We ran SCAN+rVV10 on In$_{2}$O$_{3}$ in No. 12 (under 15 GPa) and found that its hole conductivity effective mass (directional harmonic mean) is 1.179 m_e.

When C10H8Cl2CuI2N2 in P-1 (+1.5% uniaxial strain along [100]) is calculated with HSE06+D3(BJ) (remark: doubtful), the hole conductivity effective mass (directional harmonic mean) is 1.577 m_e.

We ran hybrid DFT (HSE06) on Sr$_{2}$BiPO$_{6}$ in No. 36 (remark: doubtful) and found that its hole conductivity effective mass (directional harmonic mean) is 5.085 m_e.

We ran DFT (PBEsol) on Cs$_{6}$OSe$_{2}$ in No. 164 (under 0.5 GPa) (remark: doubtful) and found that its hole conductivity effective mass (directional harmonic mean) is 1.280 m_e.

We ran DFT (r2SCAN) on Ga$_{5}$Al$_{2}$N$_{7}$ in No. 44 (Imm2-ordered, unlike-pair fraction 29%) and found that its hole conductivity effective mass (directional harmonic mean) is 0.671 m_e.

We ran DFT (PBEsol) on Ba3STeSe in No. 10 (periodic 1/1 multilayer) and found that its hole conductivity effective mass (directional harmonic mean) is 0.424 m_e.

We ran DFT (r2SCAN) on alpha-AgGaO$_{2}$ in No. 166 (uniaxial [0001] strain of +1.6%, laterally clamped) (remark: doubtful) and found that its hole conductivity effective mass (directional harmonic mean) is 0.729 m_e.

We ran DFT (r2SCAN) on BaLaF$_{5}$ in No. 15 (remark: doubtful) and found that its hole conductivity effective mass (directional harmonic mean) is 2.586 m_e.